DFT results

* TaOs₃ (Pm-3m), (110)-oriented surface: r2SCAN meta-GGA workfunction 4.46 eV
* CaPd₂Sb (Pnma), (001)-oriented surface, 9.1 Å film: HISS workfunction 4.13 eV
* Co₂Sb₃ (R-3c), (10-11)-oriented surface, 5.2 Å film: DFT-LDA workfunction 4.70 eV
* ScMn₄Al₈ (I4/mmm), (101)-oriented surface, outermost layer ScMn₂Al₂, subsurface Al: r2SCAN meta-GGA workfunction 4.00 eV
* Ta₂Si (I4/mcm), (110)-oriented surface, outermost layer Ta, subsurface 2 Si: r2SCAN meta-GGA workfunction 4.01 eV
* Sc3SiTe2 (P-3m1), (01-12) surface: r2SCAN meta-GGA workfunction 3.60 eV
* Ba₂PtZn₃ (Fmmm), (111)-oriented surface, outermost layer 2 Zn, subsurface 2 Ba: r2SCAN meta-GGA workfunction 2.67 eV
* LaIr₃Si₇ (R-3c), (10-11)-oriented surface, outermost layer Si, subsurface IrSi: r2SCAN meta-GGA workfunction 4.52 eV
* Cs₂Mo₃As₃ (P-6m2), (10-10)-oriented surface, outermost layer Cs, subsurface As: r²SCAN+rVV10 workfunction 3.19 eV
* half-Heusler GdPdBi, (110)-oriented surface, 11.8 Å film: r2SCAN meta-GGA workfunction 3.63 eV
* Fe₁₄CoGe (Cmmm), (110)-oriented surface, outermost layer 4 Fe, subsurface Fe₃Co: r2SCAN meta-GGA workfunction 4.00 eV
* NiCu₈ (I4/mmm), (001)-oriented surface, 3.6 Å film: AM05 workfunction 4.54 eV
* La₂EuO₃ (P-3m1), (10-11)-oriented surface: r²SCAN+rVV10 workfunction 2.84 eV
* Fe₃Co₄Ge₂ (P-3m1), (01-13)-oriented surface: r2SCAN meta-GGA workfunction 4.74 eV
* orthorhombic MnCoSi (Pnma), (101) surface, ending in MnSi over Mn: r2SCAN meta-GGA workfunction 4.38 eV
* BaZn₂AsSb (P4/nmm), (100)-oriented surface, 9.7 Å film: mBEEF (remark: doubtful) workfunction 3.52 eV